{"compound": "Sc₂Zn₂In", "space_group": "Cmmm", "method": "DFT (r2SCAN)", "magnitude of the Zn quadrupole coupling constant [MHz]": 15.2, "highest-frequency Zn NQR line [MHz]": 4.19, "principal EFG component Vzz at the In site [×10²¹ V/m²]": 9.61, "In quadrupolar asymmetry parameter ηQ": 0.64, "magnitude of the In quadrupole coupling constant [MHz]": 179, "highest-frequency In NQR line [MHz]": 28.9}
{"compound": "BaAl₂(P₂O₇)₂", "space_group": "P1̄", "method": "DFT (r2SCAN)", "magnitude of the Al quadrupole coupling constant [MHz]": 1.29, "highest-frequency Al NQR line [MHz]": 0.384}